Computed values

Fe4Ga [#87], migration of the iron vacancy, path: the easiest that leads in all three directions by r2SCAN on a learned potential's paths => migration barrier in all three directions 0.82 eV